DFT results

Ce3Ni2B2N3 (space group I4/mmm, no. 139), (103)-oriented surface, terminated by Ce over Ni by r²SCAN → work function 2.83 eV